Simulation summary

r2SCAN+rVV10 predicts that CaMgIn2Cl6 (space group R-3) has a field gradient Vzz (Cl) of 4.46 ×10²¹ V/m², a field gradient's asymmetry (Cl) of 0.10, a quadrupole coupling size (Cl) of 8.82 MHz and a highest NQR line (Cl) of 4.42 MHz.
r2SCAN meta-GGA gives LaPdSbH (space group P3m1) a field gradient Vzz (La) of 1.87 ×10²¹ V/m², a field gradient's asymmetry (La) of 0.00, a quadrupole coupling size (La) of 9.31 MHz, a highest NQR line (La) of 1.99 MHz, a field gradient Vzz (Pd) of 2.91 ×10²¹ V/m² and a field gradient's asymmetry (Pd) of 0.00.
r2SCAN+rVV10 gives C6H16CdN2O11 (space group #15) a field gradient Vzz (N) of -6.63 ×10²¹ V/m², a field gradient's asymmetry (N) of 0.41, a quadrupole coupling size (N) of 3.28 MHz, a highest NQR line (N) of 2.80 MHz, a field gradient Vzz (Cd) of 6.92 ×10²¹ V/m² and a field gradient's asymmetry (Cd) of 0.71.
r2SCAN meta-GGA gives CdTaO3F (space group #11) a field gradient Vzz (Cd) of -13.3 ×10²¹ V/m², a field gradient's asymmetry (Cd) of 0.70, a field gradient Vzz (Ta) of 9.63 ×10²¹ V/m², a field gradient's asymmetry (Ta) of 0.15, a quadrupole coupling size (Ta) of 738 MHz and a highest NQR line (Ta) of 158 MHz.
r2SCAN+U predicts that Pb2VO(SeO3)3 (space group #14) has a field gradient Vzz (V) of 1.07 ×10²¹ V/m², a field gradient's asymmetry (V) of 0.37, a quadrupole coupling size (V) of 1.34 MHz and a highest NQR line (V) of 0.284 MHz.
r2SCAN meta-GGA gives CuZn6Al2 (space group #12) a field gradient Vzz (Cu) of 3.42 ×10²¹ V/m², a field gradient's asymmetry (Cu) of 0.04, a quadrupole coupling size (Cu) of 18.2 MHz, a highest NQR line (Cu) of 9.09 MHz, a field gradient Vzz (Al) of 1.47 ×10²¹ V/m² and a field gradient's asymmetry (Al) of 0.81.
r2SCAN meta-GGA gives Li3Mg2IrO6 (space group C2/m) a field gradient Vzz (Mg) of 0.29 ×10²¹ V/m², a field gradient's asymmetry (Mg) of 0.32, a quadrupole coupling size (Mg) of 1.39 MHz and a highest NQR line (Mg) of 0.408 MHz.
r2SCAN meta-GGA predicts that Hf4Ni2AsP (space group Pm) has a field gradient Vzz (As) of 2.32 ×10²¹ V/m², a field gradient's asymmetry (As) of 0.39, a quadrupole coupling size (As) of 17.4 MHz, a highest NQR line (As) of 8.93 MHz, a field gradient Vzz (P) of 0.98 ×10²¹ V/m² and a field gradient's asymmetry (P) of 0.24.
r2SCAN meta-GGA gives SrAgZn3 (space group #63) a field gradient Vzz (Sr) of -1.46 ×10²¹ V/m², a field gradient's asymmetry (Sr) of 0.04, a quadrupole coupling size (Sr) of 10.7 MHz, a highest NQR line (Sr) of 1.79 MHz, a field gradient Vzz (Ag) of 2.71 ×10²¹ V/m² and a field gradient's asymmetry (Ag) of 0.12.
r2SCAN meta-GGA predicts that NiCrN2 (space group #122) has a field gradient Vzz (Ni) of 0.77 ×10²¹ V/m², a field gradient's asymmetry (Ni) of 0.00, a quadrupole coupling size (Ni) of 3.02 MHz, a highest NQR line (Ni) of 1.51 MHz, a field gradient Vzz (Cr) of -1.00 ×10²¹ V/m² and a field gradient's asymmetry (Cr) of 0.00.
r2SCAN meta-GGA predicts that AgBiOS (space group Pcca) has a field gradient Vzz (Ag) of -13.7 ×10²¹ V/m², a field gradient's asymmetry (Ag) of 0.52, a field gradient Vzz (Bi) of -10.5 ×10²¹ V/m², a field gradient's asymmetry (Bi) of 0.24, a quadrupole coupling size (Bi) of 107 MHz and a highest NQR line (Bi) of 17.7 MHz.
r2SCAN meta-GGA predicts that Ti5Ru4Ag (space group #123) has a field gradient Vzz (Ag) of 0.35 ×10²¹ V/m² and a field gradient's asymmetry (Ag) of 0.00.
r2SCAN+rVV10 predicts that RbK2MgBr5 (space group Immm) has a field gradient Vzz (Rb) of 1.88 ×10²¹ V/m², a field gradient's asymmetry (Rb) of 0.68, a quadrupole coupling size (Rb) of 6.08 MHz, a highest NQR line (Rb) of 3.27 MHz, a field gradient Vzz (K) of -1.05 ×10²¹ V/m² and a field gradient's asymmetry (K) of 0.27.
r2SCAN meta-GGA predicts that NaBa3RhO6 (space group R-3c) has a field gradient Vzz (Na) of -1.78 ×10²¹ V/m², a field gradient's asymmetry (Na) of 0.05, a quadrupole coupling size (Na) of 4.48 MHz, a highest NQR line (Na) of 2.24 MHz, a field gradient Vzz (Ba) of -14.0 ×10²¹ V/m² and a field gradient's asymmetry (Ba) of 0.57.
r2SCAN meta-GGA gives Ca12Ag6Sn (space group #204) a field gradient Vzz (Ca) of 1.10 ×10²¹ V/m², a field gradient's asymmetry (Ca) of 0.12, a quadrupole coupling size (Ca) of 1.09 MHz, a highest NQR line (Ca) of 0.233 MHz, a field gradient Vzz (Ag) of 8.50 ×10²¹ V/m² and a field gradient's asymmetry (Ag) of 0.62.
r2SCAN meta-GGA predicts that Y3RhPd2In2Sn (space group #38) has a field gradient Vzz (In) of -3.72 ×10²¹ V/m², a field gradient's asymmetry (In) of 0.87, a quadrupole coupling size (In) of 69.4 MHz, a highest NQR line (In) of 10.8 MHz, a field gradient Vzz (Sn) of -5.05 ×10²¹ V/m² and a field gradient's asymmetry (Sn) of 0.37.